Q: What does GGA-PBEsol give for V₂TiHfGe₂ (Cmcm)?
A: The volume of the unit cell is 369.9 Å³ and the number of atoms in the cell is 24.

Q: What does HSE06 give for HfLiON (Pmmn)?
A: The cell volume is 250.8 Å³ and the number of atoms in the cell is 24.

Q: What does r²SCAN give for Al₅AuMoTa (Pmm2)?
A: The unit cell volume is 124.2 Å³, the number of atoms in the cell is 8 and the volume per atom is 15.52 Å³.

Task: estimate the MACE-MPA-0 (machine-learned potential) result for CaMgMn3O8 (Cm).
Answer: unit cell volume 295.5 Å³ and number of formula units Z 2

Q: What does r²SCAN give for MgSr₃Ge₂O₈ (C2/c)?
A: The unit cell volume (Z = 4) is 758.2 Å³.

Task: estimate the MS2 result for TaCaO₂N (Pmc2₁).
Answer: cell volume 244.4 Å³, number of atoms in the cell 20 and volume per atom 12.22 Å³

Task: estimate the GGA-PBEsol result for AgSi₂P₃ (Imm2).
Answer: volume of the unit cell 229.2 Å³, number of formula units Z 2 and volume per atom 19.10 Å³

Q: What does r²SCAN give for AlZn₇Sr₂ (P4̄m2)?
A: The volume of the unit cell is 201.2 Å³ and the number of atoms in the cell is 10.

Q: What does PET-MAD-S 1.6 (machine-learned potential) give for In₅P₄Sb (I4̄m2)?
A: The unit-cell volume is 547.4 Å³ and the number of atoms in the cell is 20.

Q: What does LC-ωPBE give for ZnAu₂SiS₄ (I4̄)?
A: The cell volume is 318.8 Å³ and the number of atoms in the cell is 16.

Q: What does r²SCAN give for Sc₂LuLaO₆ (P2₁/m)?
A: The unit cell volume (Z = 2) is 253.4 Å³.

Q: What does PET-OMat-S (machine-learned potential) give for Ni₃Pt₃GeSi₅ (P4mm)?
A: The unit-cell volume is 163.3 Å³ and the number of formula units Z is 1.

Task: estimate the r²SCAN result for Sc₄P₃Te (P6₃/mmc).
Answer: cell volume V (Z = 2) 324.2 Å³

Q: What does r²SCAN give for YAu8Al4 (I4/mmm)?
A: The cell volume (Z = 2) is 457.6 Å³.

Q: What does HSE06 give for AgCoBa₂N (P4/mmm)?
A: The cell volume is 118.4 Å³ and the number of formula units Z is 1.

Q: What does r²SCAN give for TaV3C4 (Pm-3m)?
A: The conventional cell volume (Z = 1) is 76.67 Å³.